Tl3Hg2Cl7 (#139)
functional: r2SCAN+rVV10
nearest neighbours (Hg–Cl): 2.54 Å
nearest neighbours (Tl–Cl): 3.05 Å

Cu2In2SeS3 (C2)
functional: r2SCAN meta-GGA
gap slope with pressure: 40.5 meV/GPa
calculated gap slope with log volume: -2.85 eV
calculated least direct gap slope with log volume: -2.85 eV
hydrostatic bulk modulus: 70.3 GPa

Tl2SbF5 (#63)
functional: r2SCAN+rVV10
electrons per atom (filled shells, Tl 6s): 1.9
band centre from the valence band top (filled shells, Tl 6s): -2.41 eV
electrons per atom (filled shells, Tl 6p): 0.5
band centre from the valence band top (filled shells, Tl 6p): -3.75 eV
electrons per atom (filled shells, Sb 5s): 1.5
band centre from the valence band top (filled shells, Sb 5s): -5.59 eV

Ta2V3Sn (P63/mmc)
functional: r2SCAN meta-GGA
shear modulus: 49.1 GPa
Young's modulus: 135 GPa
Poisson ratio: 0.38
density: 10.9 g/cm³
hydrostatic bulk modulus: 183 GPa
universal anisotropy index: 0.21